First-principles data

When tetragonal CoSc2 (space group I4/mcm, tetragonal) is calculated with r2SCAN meta-GGA (remark: with most of the surface rearranged), the elongation of the Wulff polyhedron is 1.32, the flatness of the crystal's equilibrium form is 1, the area-averaged γ of the equilibrium crystal shape (ECS) is 1.19 J/m^2, the nanoparticle formation energy (size 5 nm) is 0.046 eV atom⁻¹ and the {001} Wulff area fraction is 1 %. When SrLa4ON4 (space group I4/m) is calculated with r2SCAN meta-GGA, the E_above_hull is 20 meV atom⁻¹, the atomisation energy per atom is 5.75 eV atom⁻¹ and the ρ_calc is 6.43 g/cm^3. We ran r2SCAN meta-GGA on orthorhombic COs2SiY (space group Cmcm, orthorhombic) and found that its bulk modulus B is 223 GPa. When β-(Al0.75Ga0.25)2O3/β-(Al0.125Ga0.875)2O3, pseudomorphic on β-(Al0.125Ga0.875)2O3(010) is calculated with a dielectric-dependent hybrid+SOC (remark: this method failed a lab check: barrier for holes), the VBO (β-(Al0.75Ga0.25)2O3 − β-(Al0.125Ga0.875)2O3) is -0.178 eV. We ran r2SCAN meta-GGA on tetragonal CeFe2Si2 (space group I4/mmm, tetragonal) and found that its vibrational free energy at 50 K is 41 meV atom⁻¹, its vibrational free energy at 100 K is 38 meV atom⁻¹, its vibrational free energy at 200 K is 24 meV atom⁻¹, its vibrational free energy at 298 K is 1 meV atom⁻¹, its vibrational free energy at 600 K is -114 meV atom⁻¹ and its vibrational free energy at 1000 K is -324 meV atom⁻¹. When orthorhombic Ag2HgSe2SiTe2 (space group Aem2, orthorhombic) is calculated with MACE-MPA-0+D3(BJ) (machine-learned potential), the average volume per atom is 28.3 Å³/atom. We ran PET-MAD-S 1.6 (machine-learned potential) on InGa2AlSb4 (space group Pmm2) and found that its bulk modulus B is 47 GPa. When rhombohedral CsH2PdRb (space group R3m, rhombohedral) is calculated with r²SCAN+rVV10 shifted to the HSE06 gap, the lowest photon energy with direct absorption coefficient α_dir ≥ 1 μm⁻¹ is 2.86 eV, the calculated E_onset − Eg is 0.15 eV, the lowest photon energy with direct absorption coefficient α_dir ≥ 10 μm⁻¹ is 2.90 eV, the direct-transition absorption coefficient α(589 nm) is 0.00 per μm and the theoretical maximum power conversion efficiency of a 0.5 μm thick solar cell from direct absorption is 5.9 %. We ran r²SCAN+SOC on hole carriers in tetragonal CuNdOTe (space group P4/nmm, tetragonal) and found that its largest ratio of power factor to scattering time at 300 K with a thermopower of at least 100 μV/K in magnitude is 4.8 ×10¹⁰ W/(m K² s) and its largest ratio of power factor to scattering time at 600 K with a thermopower of at least 100 μV/K in magnitude is 17 ×10¹⁰ W/(m K² s). We ran r2SCAN meta-GGA on monoclinic CoSbSc2 (space group P2_1/m, monoclinic) and found that its net spin moment is 0.00 Bohr magnetons per atom. We ran r2SCAN meta-GGA on trigonal AgCu2Pt3 (space group P-3m1, trigonal) and found that its elastic stiffness constant C11 is 346 GPa, its elastic stiffness constant C12 is 144 GPa, its elastic stiffness constant C13 is 136 GPa, its elastic stiffness constant C33 is 309 GPa, its elastic stiffness constant C44 is 47.7 GPa and its elastic stiffness constant C14 is 19.6 GPa. When orthorhombic C2GaMn4 (space group Cmcm, orthorhombic) is calculated with r2SCAN meta-GGA, the C 2p orbital occupancy per atom is 3.4 and the C 2p-band center vs. EF (occupied states) is -4.95 eV.